crystal; method; result
cubic MgAg (110)/wurtzite-derived Mg2PN3 (100); r²SCAN+rVV10; "shortest nearest-neighbour distance across the interface 2.11 angstrom; interfacial dipole shift 1.55 eV"
hexagonal TaSi2 (10-10)/tetragonal SnO2 (100); r²SCAN+rVV10; "shortest nearest-neighbour distance across the interface 1.67 angstrom; interfacial dipole shift -2.67 eV"
P-62m Pd2Si(11-21) on F-43m CdSe(110); r²SCAN+rVV10; "shortest nearest-neighbour distance across the interface 2.35 angstrom; interfacial dipole shift 0.251 eV"
Fm-3m Rh(110) on P-1 Mg2V2O7(001); r²SCAN+rVV10; "shortest nearest-neighbour distance across the interface 2.05 angstrom; interfacial dipole shift 0.166 eV"
pyrite CoS2 (100)/tetragonal AlInP2 (001) [zincblende (100)]; r²SCAN+rVV10; "shortest nearest-neighbour distance across the interface 2.62 angstrom; interfacial dipole shift 0.50 eV"
P-6m2 ZrTe(10-10) on Fm-3m MgO(100); r²SCAN+rVV10; "shortest nearest-neighbour distance across the interface 3.35 angstrom; interfacial dipole shift 0.283 eV"
cubic HfC (100)/tetragonal Rb2HgO2 (001); r²SCAN+rVV10; "shortest nearest-neighbour distance across the interface 3.47 angstrom; interfacial dipole shift 1.33 eV"
bcc Nb (100)/orthorhombic antiperovskite Sr3SiO (010); r²SCAN+rVV10; "shortest nearest-neighbour distance across the interface 2.15 angstrom; interfacial dipole shift 1.80 eV"
P6/mmm YGa2(10-11) on F-43m InSb(110); r²SCAN+rVV10; "shortest nearest-neighbour distance across the interface 2.67 angstrom; interfacial dipole shift 0.04 eV"
orthorhombic W2C (010)/orthorhombic BaSi2O5 (100); r²SCAN+rVV10; shortest nearest-neighbour distance across the interface 2.10 angstrom
P6222 TaGe2(0001) on Fm-3m CdF2(111); r²SCAN+rVV10; "shortest nearest-neighbour distance across the interface 1.99 angstrom; interfacial dipole shift -0.05 eV"
hexagonal Ru2B3 (10-12)/tetragonal BaWO4 (101); r²SCAN+rVV10; "shortest nearest-neighbour distance across the interface 1.50 angstrom; interfacial dipole shift 2.42 eV"
Pm-3m PrCd(111) on P-3m1 HfS2(0001); r²SCAN+rVV10; "shortest nearest-neighbour distance across the interface 2.75 angstrom; interfacial dipole shift -2.67 eV"
P-3m1 Sb2Te(0001) on R-3m Bi2Te3(0001); r²SCAN+rVV10; shortest nearest-neighbour distance across the interface 3.57 angstrom
Fm-3m ScAs(100) on P42/mnm SnO2(100); r²SCAN+rVV10; "shortest nearest-neighbour distance across the interface 1.94 angstrom; interfacial dipole shift -1.63 eV"
rhombohedral Sb (0001)/hexagonal InGaO3 (0001); r²SCAN+rVV10; "shortest nearest-neighbour distance across the interface 2.48 angstrom; interfacial dipole shift -0.07 eV"
hexagonal Ru (0001)/tetragonal K2PdCl4 (001); r²SCAN+rVV10; "shortest nearest-neighbour distance across the interface 3.14 angstrom; interfacial dipole shift 1.15 eV"
cubic CoSi (110)/tetragonal BaSrTi2O6 (100) [perovskite (110)]; r²SCAN+rVV10; "shortest nearest-neighbour distance across the interface 1.63 angstrom; interfacial dipole shift 1.39 eV"
P-62m TaN(11-20) on P3121 Te(10-10); r²SCAN+rVV10; shortest nearest-neighbour distance across the interface 2.99 angstrom
P63/mcm Zr5Al3C(10-10) on P63/mmc InGaO3(0001); r²SCAN+rVV10; "shortest nearest-neighbour distance across the interface 1.75 angstrom; interfacial dipole shift 0.537 eV"
rock-salt MgO (100)/tetragonal PbTiO3 (210); r²SCAN+rVV10; "shortest nearest-neighbour distance across the interface 1.98 angstrom; interfacial dipole shift -0.895 eV"
β-KBiS2 (10-14)/SiO2 (100) (I-42d); r²SCAN+rVV10; shortest nearest-neighbour distance across the interface 2.09 angstrom
rhombohedral PdCoO2 (01-12)/orthorhombic BaGeO3 (001); r²SCAN+rVV10; "shortest nearest-neighbour distance across the interface 1.93 angstrom; interfacial dipole shift 1.93 eV"
fcc Cu (100)/α-BaCu2S2 (100); r²SCAN+rVV10; "shortest nearest-neighbour distance across the interface 2.35 angstrom; interfacial dipole shift 0.0958 eV"
AlB2-type ThNi2 (10-10)/orthorhombic LaInO3 (100); r²SCAN+rVV10; "shortest nearest-neighbour distance across the interface 1.89 angstrom; interfacial dipole shift 0.27 eV"
cubic YB6 (110)/cubic KMgF3 (100); r²SCAN+rVV10; "shortest nearest-neighbour distance across the interface 2.41 angstrom; interfacial dipole shift 0.990 eV"
tetragonal NbP (001)/tetragonal TiAlN2 (001) [rock salt (100)]; r²SCAN+rVV10; "shortest nearest-neighbour distance across the interface 2.52 angstrom; Φ(NbP) − Φ(TiAlN2) 2.73 eV"
CsCl-type PrHg (110)/monoclinic Y2SiO5 (20-1); r²SCAN+rVV10; "shortest nearest-neighbour distance across the interface 2.35 angstrom; interfacial dipole shift 0.84 eV"
L12 CuAu3 (110)/tetragonal CuGaSe2 (110); r²SCAN+rVV10; "shortest nearest-neighbour distance across the interface 2.31 angstrom; interfacial dipole shift -0.09 eV"
bcc Nb (110)/monoclinic YNbO4 (010); r²SCAN+rVV10; "shortest nearest-neighbour distance across the interface 2.13 angstrom; interfacial dipole shift 0.380 eV"
Pbcn W2C(010) on P63/mmc LiNbO2(0001); r²SCAN+rVV10; "shortest nearest-neighbour distance across the interface 2.08 angstrom; interfacial dipole shift 2.75 eV"
Fm-3m Pd(100) on R3c LiTaO3(11-20); r²SCAN+rVV10; "shortest nearest-neighbour distance across the interface 2.04 angstrom; interfacial dipole shift 0.312 eV"